Calculated properties

## TlInCl<sub>3</sub> in No. 146
GGA-PBEsol results
unit cell volume (hexagonal axes, 30 atoms): 934.0 Å³

## KSiF<sub>5</sub> in No. 160
r²SCAN results
conventional cell volume (hexagonal axes, Z = 6): 773.2 Å³
volume per atom: 18.41 Å³

## BaPd in No. 221
r²SCAN results
volume of the conventional unit cell (Z = 1): 58.00 Å³

## KScSn<sub>2</sub>O<sub>6</sub> in No. 38
revTPSS results
unit cell volume: 272.2 Å³
number of atoms in the cell: 20